Calculated properties

Formula & Space group & Method & Result \\
\hline
trigonal Cs$_2$NpF$_6$ & P-3m1 & r2SCAN shifted to the HSE06 gap & RI at 589 nm (polarization ⊥ c) 1.53; n (E ∥ c, λ = 589 nm) 1.51 \\
rhombohedral GaSnCl$_3$ & R-3 & r2SCAN+rVV10 shifted to the HSE06 gap & RI at 589 nm (polarization ⊥ c) 2.21; n (E ∥ c, λ = 589 nm) 2.28 \\
trigonal Ca$_2$H$_3$Cl & P-3m1 & r2SCAN shifted to the HSE06 gap & RI at 589 nm (polarization ⊥ c) 2.20; n (E ∥ c, λ = 589 nm) 2.02 \\
CsTaPS6 & P21/c & r2SCAN+rVV10 shifted to the HSE06 gap & refractive index n$_b$ at 589 nm 2.44; refractive index (589 nm, nearly ⊥ ab plane) 2.56; refractive index at 589 nm for light polarized at 10° to a 2.72 \\
La3PdGa5O14 & P321 & r2SCAN shifted to the HSE06 gap & RI at 589 nm (polarization ⊥ c) 2.02; n (E ∥ c, λ = 589 nm) 2.08 \\
BaYCuTe3 & P21/m & r2SCAN+rVV10 shifted to the HSE06 gap & refractive index at 589 nm for light polarized at 37° to a 2.98; refractive index n$_b$ at 589 nm 3.17; refractive index n for 589 nm light polarised at 52° to the c axis 3.26 \\
monoclinic AgGe$_2$O$_2$(AsO$_4$) & C2/c & r2SCAN shifted to the HSE06 gap & refractive index at 589 nm for light polarized at 24° to a 1.91; refractive index n$_b$ at 589 nm 1.94; refractive index n for 589 nm light polarised at 39° to the c axis 2.03 \\
monoclinic Rb$_2$Ag$_2$PuS$_4$ & C2/m & r2SCAN+rVV10 shifted to the HSE06 gap & refractive index at 589 nm for light polarized at 6° to a 1.99; refractive index n$_b$ at 589 nm 2.16; refractive index (589 nm, nearly ⊥ ab plane) 2.41 \\
RbMnAuCl6 & C2 & r2SCAN+U+rVV10 shifted to the HSE06 gap & refractive index at 589 nm for light polarized at 39° to a 1.72; refractive index n for 589 nm light polarised at 47° to the c axis 2.09; refractive index n$_b$ at 589 nm 2.48 \\
monoclinic Na$_2$Ag$_2$ThTe$_4$ & C2/m & r2SCAN+rVV10 shifted to the HSE06 gap & refractive index at 589 nm for light polarized at 45° to a 3.24; refractive index n$_b$ at 589 nm 3.52; refractive index n for 589 nm light polarised at 20° to the c axis 3.71 \\
tetragonal Rb$_5$Fe$_3$O$_6$ & I-42d & r2SCAN+U shifted to the HSE06 gap & RI at 589 nm (polarization ⊥ c) 1.87; n (E ∥ c, λ = 589 nm) 1.89 \\
monoclinic AgClF & C2/c & r2SCAN shifted to the HSE06 gap & refractive index n$_b$ at 589 nm 1.88; refractive index for 589 nm light polarised parallel to the a-axis 2.27; n(589 nm, E ⊥ ab) 2.70 \\
Er2ZnS4 & Pnma & r2SCAN shifted to the HSE06 gap & refractive index for 589 nm light polarised parallel to the a-axis 2.43; refractive index n$_b$ at 589 nm 2.44; n (E ∥ c, λ = 589 nm) 2.43 \\
monoclinic Cs$_2$Mg$_2$Te$_2$Se & C2/m & r2SCAN+rVV10 shifted to the HSE06 gap & refractive index at 589 nm for light polarized at 20° to a 2.19; refractive index n for 589 nm light polarised at 11° to the c axis 2.23; refractive index n$_b$ at 589 nm 2.25 \\
Rb2NaMoOF5 & Fmm2 & r2SCAN+U shifted to the HSE06 gap & refractive index for 589 nm light polarised parallel to the a-axis 1.55; refractive index n$_b$ at 589 nm 1.54; n (E ∥ c, λ = 589 nm) 1.71 \\
C10H12ClNO3 & P21 & r2SCAN+rVV10 shifted to the HSE06 gap & refractive index n$_b$ at 589 nm 1.61; refractive index n for 589 nm light polarised at 34° to the c axis 1.70; refractive index at 589 nm for light polarized at 40° to a 1.85 \\
tetragonal Na$_4$OsO$_5$ & I4 & r2SCAN shifted to the HSE06 gap & RI at 589 nm (polarization ⊥ c) 0.03; n (E ∥ c, λ = 589 nm) 1.01 \\
SrY2IrO6 & P21/c & r2SCAN shifted to the HSE06 gap & refractive index (589 nm, nearly ⊥ ab plane) 1.99; refractive index n$_b$ at 589 nm 2.12; refractive index at 589 nm for light polarized at 10° to a 2.33 \\
K3NaSn2O6 & C2/m & r2SCAN shifted to the HSE06 gap & n(589 nm, E ⊥ ab) 1.79; refractive index n$_b$ at 589 nm 1.83; refractive index for 589 nm light polarised parallel to the a-axis 1.83 \\
trigonal Ca$_2$SnS$_3$ & P-3m1 & r2SCAN shifted to the HSE06 gap & RI at 589 nm (polarization ⊥ c) 2.80; n (E ∥ c, λ = 589 nm) 2.85 \\
triclinic Li$_3$Ga(BO$_3$)$_2$ & P-1 & r2SCAN shifted to the HSE06 gap & refractive index n for 589 nm light polarised at 38° to the c axis 1.58; refractive index at 589 nm for light polarized at 15° to a 1.64; refractive index n for 589 nm light polarised at 52° to the c axis 1.65 \\
monoclinic CaSbF$_5$ & P2$_1$/c & r2SCAN shifted to the HSE06 gap & n(589 nm, E ⊥ ab) 1.59; refractive index for 589 nm light polarised parallel to the a-axis 1.65; refractive index n$_b$ at 589 nm 1.66 \\
monoclinic Li$_3$Co$_3$MnO$_8$ & C2/m & r2SCAN+U shifted to the HSE06 gap & n(589 nm, E ⊥ ab) 2.17; refractive index for 589 nm light polarised parallel to the a-axis 2.49; refractive index n$_b$ at 589 nm 2.52 \\
orthorhombic NaSCN & Pnma & r2SCAN shifted to the HSE06 gap & refractive index for 589 nm light polarised parallel to the a-axis 1.80; refractive index n$_b$ at 589 nm 1.56; n (E ∥ c, λ = 589 nm) 2.04 \\
Rb2Li2HfS4 & C2/m & r2SCAN shifted to the HSE06 gap & n (E ∥ c, λ = 589 nm) 2.20; RI (589 nm, ⊥ bc plane) 2.33; refractive index n$_b$ at 589 nm 2.40 \\
KCuFe(PO4)2 & P21/c & r2SCAN+U shifted to the HSE06 gap & refractive index at 589 nm for light polarized at 7° to a 1.70; refractive index n$_b$ at 589 nm 1.77; refractive index (589 nm, nearly ⊥ ab plane) 1.81 \\
monoclinic SrCrF$_5$ & P2$_1$/c & r2SCAN+U shifted to the HSE06 gap & n (E ∥ c, λ = 589 nm) 1.46; RI (589 nm, ⊥ bc plane) 1.48; refractive index n$_b$ at 589 nm 1.48 \\
InOF & Pmmn & r2SCAN+rVV10 shifted to the HSE06 gap & refractive index for 589 nm light polarised parallel to the a-axis 1.84; refractive index n$_b$ at 589 nm 1.87; n (E ∥ c, λ = 589 nm) 1.78 \\
monoclinic CsAlH$_5$As$_3$O$_{12}$ & Cc & r2SCAN shifted to the HSE06 gap & refractive index n$_b$ at 589 nm 1.65; refractive index n for 589 nm light polarised at 42° to the c axis 1.66; refractive index at 589 nm for light polarized at 45° to a 1.67 \\
Cs2Ag2SnTe4 & Fmm2 & r2SCAN+rVV10 shifted to the HSE06 gap & refractive index for 589 nm light polarised parallel to the a-axis 3.94; refractive index n$_b$ at 589 nm 3.08; n (E ∥ c, λ = 589 nm) 4.28 \\
triclinic Ag$_2$AsHSe$_4$ & P1 & r2SCAN shifted to the HSE06 gap & refractive index n at 16° from [010] (λ = 589 nm) 3.41; refractive index at 589 nm for light polarized at 43° to a 3.46; refractive index at 589 nm for light polarized at 49° to a 4.07 \\
triclinic C$_{21}$H$_{13}$NOS$_2$ & P-1 & r2SCAN+rVV10 shifted to the HSE06 gap & refractive index at 589 nm for light polarized at 24° to a 1.74; refractive index n for 589 nm light polarised at 30° to the c axis 2.40; refractive index n at 32° from [010] (λ = 589 nm) 2.72 \\